r2SCAN+rVV10 gives monoclinic Cl4 H4 Lu1 N1 (space group C2/c) a valence-band separation Ev1 − Ev2 of 0.03 eV.
r2SCAN+rVV10 predicts that the (010) surface plane of orthorhombic C1 F1 N1 S1 Sn1 (space group Pnma) (terminated by a half layer of C1 F1 N1 S1 Sn1, with C1 F1 N1 S1 Sn1 beneath) has an outward displacement of the outermost Sn atoms relative to the slab centre of -0.17 Å, an outward displacement of the outermost C atoms relative to the slab centre of -0.24 Å, an outward displacement of the outermost N atoms relative to the slab centre of -0.42 Å, an outward displacement of the outermost S atoms relative to the slab centre of -0.03 Å and an outward displacement of the outermost F atoms relative to the slab centre of -0.01 Å.
r2SCAN+rVV10 predicts that trigonal ordered Mg0.5Zn0.5Se (space group P3m1) has a heat capacity per unit mass at constant volume and 298 K of 0.375 J/g·K.
hybrid DFT (HSE06) gives a neutral In-on-Al antisite (next to 6 In and 3 La) in LaInAl (space group P31m) (27-atom cell, from the pure elements) (remark: doubtful: it includes the strain energy of another functional's geometry) an E_f of -0.03 eV.